[GFN1-xTB (tight binding)] InP in No. 194: cell volume V (Z = 2) = 82.37 Å³
[rev-vdW-DF2] CrMn₂Cl₆ in No. 12: cell volume V (18 atoms) = 401.1 Å³
[DFT-PBEsol] Al₄As₃P in No. 215: cell volume V = 178.2 Å³, number of formula units Z = 1
[PET-OMat-S (machine-learned potential)] UV₂O₆ in No. 12: cell volume V (18 atoms) = 222.4 Å³
[DFT-PBEsol] ZnPb in No. 123 (remark: doubtful: the k-mesh, or the interpolation on it, may be too coarse): cell volume V (Z = 1) = 45.46 Å³
[DFT (r2SCAN)] Li₃Y₂ScS₃Te₃ in No. 157: cell volume V = 308.9 Å³, number of formula units Z = 1, volume per atom = 25.75 Å³
[hybrid DFT (HSE06)] NaYIn₂Cl₆ in No. 146: cell volume V (hexagonal axes) = 913.7 Å³, number of atoms in the cell = 30, volume per atom = 30.46 Å³
[DFT (r2SCAN)] TiFeH3 in Cmcm: cell volume V (Z = 4) = 138.6 Å³, volume per atom = 6.930 Å³
[SG4] BaPt2Cu3 in P6/mmm: cell volume V = 103.9 Å³, number of formula units Z = 1
[optB88-vdW] CaCd in No. 166: cell volume V (hexagonal axes) = 169.0 Å³, number of formula units Z = 3
[DFT-PBEsol] omega-phase Nb: cell volume V = 53.57 Å³, number of atoms in the cell = 3
[r²SCAN+rVV10] AgSbI4 in P2/m: cell volume V = 218.9 Å³, number of atoms in the cell = 6
[r²SCAN+D3(BJ)] Sc₂ZnHfO₆ in No. 146: cell volume V (hexagonal axes) = 346.4 Å³, number of atoms in the cell = 30
[rVV10] C₃H₇NO₂ in No. 2: cell volume V = 231.8 Å³, number of formula units Z = 2
[DFT (r2SCAN)] La3Zn2In2 in C2/m: cell volume V (Z = 2) = 399.0 Å³
[PBE+U] Ba2Mg2FeF10 in C2/m: cell volume V = 845.4 Å³, number of formula units Z = 4